{"compound": "wurtzite AlSb", "method": "r²SCAN and r²SCAN+rVV10", "remark": "signs depend on the cell's orientation", "lattice-mediated part of the Pockels coefficient r33 [pm/V]": 0.73, "lattice-mediated part of the Pockels coefficient r13 [pm/V]": -0.17, "lattice-mediated part of the Pockels coefficient r51 [pm/V]": -0.17}
{"compound": "LaAg3(CN)6·3H2O", "space_group": "P63/mcm", "method": "r²SCAN+rVV10", "rms displacement of O along c at 298 K [Å]": 0.135, "root-mean-square displacement of oxygen perpendicular to the c axis at 298 K [Å]": 0.241, "rms displacement of N along c at 298 K [Å]": 0.122, "root-mean-square displacement of nitrogen perpendicular to the c axis at 298 K [Å]": 0.176, "rms displacement of H along c at 298 K [Å]": 0.175, "root-mean-square displacement of hydrogen perpendicular to the c axis at 298 K [Å]": 0.260}
{"compound": "IrYP", "space_group": "P6_3/mmc", "method": "r²SCAN", "average Bader charge of Y [e]": 1.84, "average Bader charge of Ir [e]": -1.24, "average Bader charge of P [e]": -0.60}
{"compound": "ZrFe4Hf", "space_group": "F-43m", "method": "LDA", "remark": "doubtful", "MAE per atom (> 0 for easy axis) [meV atom⁻¹]": 0.000, "K_MCA (> 0 for an easy axis) [MJ/m³]": 0.000, "m_L (most magnetic element) [Bohr magnetons]": 0.060}